Calculated properties

Crystal	Symmetry	Theory	Result
KHf2(PO4)3	R-3c	r2SCAN meta-GGA	cell volume V (hexagonal axes) 1576 Å³; number of atoms in the cell 108; volume per atom 14.59 Å³
cubic K3TlCl4	#221	GGA-PBE	cell volume (Z = 1) 264.6 Å³; volume per atom 33.07 Å³
tetragonal Sr2AlNbN4	#99	r2SCAN meta-GGA	conventional cell volume (Z = 1) 117.6 Å³
KLaHf2S6	C2/m	GGA-PBEsol	unit cell volume 583.4 Å³; number of atoms in the cell 20; volume per atom 29.17 Å³
triclinic Zn3MnVN4	#1	r2SCAN meta-GGA	cell volume (Z = 8) 837.4 Å³; volume per atom 11.63 Å³
monoclinic Nb9Ir26Zn9	#12	r2SCAN meta-GGA	cell volume V 1293 Å³; number of formula units Z 2
orthorhombic Li2SiS3	#36	HSE06 hybrid DFT	unit-cell volume 469.0 Å³; number of formula units Z 4
Ca(OH)2	C2/c	r2SCAN+rVV10	unit-cell volume (40 atoms) 379.6 Å³; volume per atom 9.490 Å³
tetragonal LiSr2PO	#123	r2SCAN meta-GGA	volume of the unit cell 102.4 Å³; number of atoms in the cell 5
V6RuPd	Pm-3	DFT-LDA	unit cell volume (8 atoms) 103.3 Å³; volume per atom 12.91 Å³
BiGaSe2Te	R3m	PBE+D3(BJ)	unit cell volume (hexagonal axes) 398.4 Å³; number of atoms in the cell 15
trigonal Fr2OsF6	#164	r2SCAN meta-GGA	unit cell volume (9 atoms) 179.6 Å³; volume per atom 19.96 Å³